crystal; symmetry; case; method; result; measured
BaZn(CO₃)F₂; P6₃/m; mobile electrons; PBEsol on HSE06 bands; "carrier drift mobility in the a direction at 300 K 23 cm2/V·s; 300 K charge-carrier drift mobility parallel to the c-axis 22 cm2/V·s"; -
rock-salt BaS; -; -; revPBE; "elastic constant C33 79.6 GPa; elastic constant C44 18.9 GPa; elastic constant C66 18.9 GPa"; -
1T-MnSe₂; -; -; HSE06; net magnetic moment μ 1.00 μB/atom; MnSe2 (P-3m1): saturation moment per atom 1.3 μB (monolayer, film, approximate, MBE-grown on GaSe-seeded GaAs)
C10H10Br2HgN6O2; P-1; -; r2SCAN+rVV10; "mean Bader basin volume V_Bader of Hg 21.2 Å3; mean Bader basin volume V_Bader of C 8.5 Å3; mean Bader basin volume V_Bader of O 17.7 Å3; mean Bader basin volume V_Bader of N 15.4 Å3; mean Bader basin volume V_Bader of H 4.7 Å3; mean Bader basin volume V_Bader of Br 34.6 Å3"; -